crystal & symmetry & system & method & remark & result \\
\hline
AlB2-type hafnium diboride & P6/mmm & +3% strain along [11$\bar{2}$0], no Poisson relaxation & WC & - & density of states N(E) averaged over approximately E$_{F}$ ± 0.2 eV 0.100 states/eV per atom \\
ordered SrGa$_{0.25}$Al$_{0.75}$ & Pmm2 & - & r2SCAN meta-GGA & - & elastic constant C$_{11}$ 81.3 GPa; elastic constant C$_{12}$ 13.4 GPa; elastic constant C$_{13}$ 18.0 GPa; elastic constant C$_{22}$ 47.9 GPa; elastic constant C$_{23}$ 25.5 GPa; elastic constant C$_{33}$ 39.3 GPa \\
Ag$_{3}$In$_{5}$ & P6$_{3}$/mcm & - & r2SCAN meta-GGA & - & mean Ag Bader volume 21.4 Å3; mean In Bader volume 23.3 Å3 \\
CaHf0.5Sn0.5O3/LaGaO3 on SrTiO3(001) & - & - & a dielectric-dependent hybrid + spin-orbit coupling & - & E$_{v}$(CaHf$_{0.5}$Sn$_{0.5}$O$_{3}$) - E$_{v}$(LaGaO$_{3}$) -0.575 eV; theoretical E$_{g}$(CaHf$_{0.5}$Sn$_{0.5}$O$_{3}$) 7.037 eV; theoretical E$_{g}$(LaGaO$_{3}$) 5.777 eV \\
NaTlSr2Br6 & R3 & - & r2SCAN meta-GGA & - & r2SCAN band gap before spin-orbit correction 4.41 eV \\
Sr3Mn2TaO9 & P-3m1 & - & r2SCAN+U and HSE06 & - & static dielectric constant κ 30.2 \\
Al$_{2}$GeTe$_{4}$ & I$\bar{4}$ & hole carriers & HSE06 + spin-orbit coupling & - & absolute Seebeck coefficient S(T = 900 K) at doping level N = 1e+18 cm⁻³ 392 μV/K; absolute Seebeck coefficient S(T = 900 K) at doping level N = 1e+19 cm⁻³ 482 μV/K; absolute Seebeck coefficient S(T = 900 K) at doping level N = 1e+20 cm⁻³ 291 μV/K; absolute Seebeck coefficient S(T = 900 K) at doping level N = 1e+21 cm⁻³ 101 μV/K \\
YPd$_{2}$ & Fd$\bar{3}$m & - & r2SCAN meta-GGA & - & ΔH$_{f}$ -0.81 eV/atom \\
CeSc(BO$_{3}$)$_{2}$ & R$\bar{3}$ & - & r2SCAN+U & - & average QTAIM charge of Ce 2.27 e; average QTAIM charge of Sc 2.18 e; average QTAIM charge of B 2.41 e; average QTAIM charge of O -1.55 e \\
cubic barium difluoride & Fm$\bar{3}$m & - & r2SCAN meta-GGA & - & average on-site IFC (Ba) 115 N/m; average on-site IFC (F) 56 N/m \\
Zr$_{3}$Sb & I$\bar{4}$ & - & r2SCAN meta-GGA & - & elastic constant C$_{16}$ 0.9 GPa \\
Ba2HgSb2 & Cmc21 & - & r2SCAN+rVV10 & - & cell volume per atom 37.4 Å³/atom \\
K$_{2}$Ag$_{2}$TiS$_{4}$ & C222 & neutral silver-on-titanium antisite defect, 36-site supercell & r2SCAN+rVV10 & - & total spin moment m$_{s}$ of the cell 3 μB; maximum site-projected spin moment 0.375 μB \\
Ba$_{3}$ScIrO$_{6}$ & R$\bar{3}$c & - & r2SCAN meta-GGA & - & magnitude of the Sc quadrupole coupling constant 30.5 MHz; highest zero-field quadrupole resonance frequency of the Sc nuclei 6.55 MHz; electric field gradient V$_{zz}$ at O 7.87 ×10²¹ V/m²; EFG asymmetry parameter η at the O site 0.11; magnitude of the O quadrupole coupling constant 4.87 MHz; highest zero-field quadrupole resonance frequency of the O nuclei 1.46 MHz \\
Ba2TiMnSe6 & P-3m1 & +0.75% biaxial strain in the (0001) plane & SevenNet-l3i5 (machine-learned potential) & not the ground state & cell volume per atom 26.3 Å³/atom \\
Nb3VMn8 & P1 & - & r2SCAN meta-GGA & - & average QTAIM charge of Nb 0.63 e; average QTAIM charge of V 0.73 e; average QTAIM charge of Mn -0.33 e \\